Calculated properties

triclinic Ba4Bi2O9 in P-1 was studied in r2SCAN, where its elastic stiffness C44 equals 15.7 GPa, its elastic stiffness C55 equals 37.5 GPa, its elastic stiffness C66 equals 37.2 GPa, its elastic stiffness C14 equals -5.4 GPa, its elastic stiffness C15 equals 4.3 GPa and its elastic stiffness C16 equals 12.4 GPa.

Within r2SCAN, monoclinic Ag2Al2SnS6 in C2/m is found to have an elastic stiffness C44 of 1.1 GPa, an elastic stiffness C55 of 4.8 GPa, an elastic stiffness C66 of 40.3 GPa, an elastic stiffness C15 of 2.1 GPa, an elastic stiffness C25 of 7.3 GPa and an elastic stiffness C35 of 24.5 GPa.

rhombohedral Mg3Sn4 in R-3m was studied in r2SCAN (remark: elastically unstable), where its elastic stiffness C11 equals 48.5 GPa, its elastic stiffness C12 equals 49.6 GPa, its elastic stiffness C13 equals 38.9 GPa, its elastic stiffness C33 equals 56.4 GPa, its elastic stiffness C44 equals 3.1 GPa and its elastic stiffness C14 equals -5.7 GPa.

orthorhombic Cu2CdGeSe2S2 in Fmm2 was studied in r2SCAN, where its elastic stiffness C11 equals 113 GPa, its elastic stiffness C12 equals 37.7 GPa, its elastic stiffness C13 equals 59.3 GPa, its elastic stiffness C22 equals 124 GPa, its elastic stiffness C23 equals 56.3 GPa and its elastic stiffness C33 equals 87.6 GPa.

Within r2SCAN, tetragonal RuIr6Ga in P4/mmm is found to have an elastic stiffness C11 of 536 GPa, an elastic stiffness C12 of 236 GPa, an elastic stiffness C13 of 233 GPa, an elastic stiffness C33 of 511 GPa, an elastic stiffness C44 of 188 GPa and an elastic stiffness C66 of 233 GPa.

trigonal La6Co2Pd in P-31m was studied in r²SCAN+rVV10, where its elastic stiffness C11 equals 38.6 GPa, its elastic stiffness C12 equals 15.3 GPa, its elastic stiffness C13 equals 10.9 GPa, its elastic stiffness C33 equals 26.8 GPa, its elastic stiffness C44 equals 3.2 GPa and its elastic stiffness C15 equals 2.8 GPa.

orthorhombic Nb12Rh3Ir in Pmmm was studied in r2SCAN, where its elastic stiffness C44 equals 74.1 GPa, its elastic stiffness C55 equals 74.2 GPa and its elastic stiffness C66 equals 74.4 GPa.

Within r2SCAN, tetragonal bismuth oxytelluride (Bi2O2Te) in I4/mmm is found to have an elastic stiffness C11 of 154 GPa, an elastic stiffness C12 of 67.4 GPa, an elastic stiffness C13 of 45.6 GPa, an elastic stiffness C33 of 109 GPa, an elastic stiffness C44 of 23.0 GPa and an elastic stiffness C66 of 56.9 GPa.

Au5Al2 in C2/c was studied in r2SCAN, where its elastic stiffness C46 equals 3.3 GPa.

Within r2SCAN, orthorhombic FeNiPt2 in Pmmm is found to have an elastic stiffness C44 of 123 GPa, an elastic stiffness C55 of 62.6 GPa and an elastic stiffness C66 of 115 GPa.

Ti4MoSe4 in I4/m was studied in r2SCAN, where its elastic stiffness C11 equals 152 GPa, its elastic stiffness C12 equals 93.2 GPa, its elastic stiffness C13 equals 46.3 GPa, its elastic stiffness C33 equals 178 GPa, its elastic stiffness C44 equals 66.4 GPa and its elastic stiffness C66 equals 72.9 GPa.

orthorhombic Li3RhH4 in Cmcm was studied in r2SCAN, where its elastic stiffness C11 equals 68.6 GPa, its elastic stiffness C12 equals 29.3 GPa, its elastic stiffness C13 equals 22.6 GPa, its elastic stiffness C22 equals 90.5 GPa, its elastic stiffness C23 equals 9.2 GPa and its elastic stiffness C33 equals 93.9 GPa.

monoclinic Er(NO3)3 in P21/c was studied in r²SCAN+rVV10, where its elastic stiffness C46 equals -0.3 GPa.

Within r2SCAN, Y8P3NS3 in R-3m is found to have an elastic stiffness C11 of 162 GPa, an elastic stiffness C12 of 45.3 GPa, an elastic stiffness C13 of 60.2 GPa, an elastic stiffness C33 of 154 GPa, an elastic stiffness C44 of 75.5 GPa and an elastic stiffness C14 of -20.4 GPa.

trigonal BaFeTeO6 in P312 was studied in r²SCAN+U and HSE06, where its elastic stiffness C11 equals 185 GPa, its elastic stiffness C12 equals 89.9 GPa, its elastic stiffness C13 equals 51.2 GPa, its elastic stiffness C33 equals 114 GPa, its elastic stiffness C44 equals 30.9 GPa and its elastic stiffness C15 equals -20.1 GPa.

orthorhombic ordered Hf0.5Zr0.5Ag3 in Pmm2 was studied in r2SCAN, where its elastic stiffness C11 equals 215 GPa, its elastic stiffness C12 equals 81.0 GPa, its elastic stiffness C13 equals 70.8 GPa, its elastic stiffness C22 equals 173 GPa, its elastic stiffness C23 equals 111 GPa and its elastic stiffness C33 equals 196 GPa.